With r2SCAN, we obtain for tungsten manganese iron boride (W2MnFe5B2) [P4/mbm, tetragonal] an electric field gradient Vzz at W of 13.3 ×10²¹ V/m², a tungsten electric field gradient (EFG) asymmetry parameter of 0.28, an electric field gradient Vzz at Mn of -1.73 ×10²¹ V/m², a manganese electric field gradient (EFG) asymmetry parameter of 0.00, an absolute value of the nuclear quadrupole coupling constant of manganese of 13.8 MHz and a highest zero-field quadrupole resonance frequency of the Mn nuclei of 4.15 MHz.

With r²SCAN+rVV10, we obtain for C12H10Cl2NNaO5 [P-1, triclinic] an electric field gradient Vzz at Na of -1.94 ×10²¹ V/m², a sodium electric field gradient (EFG) asymmetry parameter of 0.32, an absolute value of the nuclear quadrupole coupling constant of sodium of 4.88 MHz, a highest zero-field quadrupole resonance frequency of the Na nuclei of 2.48 MHz, an electric field gradient Vzz at N of 2.24 ×10²¹ V/m² and a nitrogen electric field gradient (EFG) asymmetry parameter of 0.06.

Calculations on the V-Zn compound VZn15 [P-6m2, hexagonal] with r2SCAN yield an electric field gradient Vzz at V of -0.26 ×10²¹ V/m², a vanadium electric field gradient (EFG) asymmetry parameter of 0.26, an absolute value of the nuclear quadrupole coupling constant of vanadium of 0.328 MHz and a highest zero-field quadrupole resonance frequency of the V nuclei of 0.070 MHz.

With r2SCAN, we obtain for cerium scandium silicide (CeScSi) [I4/mmm, tetragonal] an electric field gradient Vzz at Sc of 2.04 ×10²¹ V/m², a scandium electric field gradient (EFG) asymmetry parameter of 0.62, an absolute value of the nuclear quadrupole coupling constant of scandium of 10.9 MHz, a highest zero-field quadrupole resonance frequency of the Sc nuclei of 2.23 MHz, an electric field gradient Vzz at Si of -0.29 ×10²¹ V/m² and a silicon electric field gradient (EFG) asymmetry parameter of 0.00.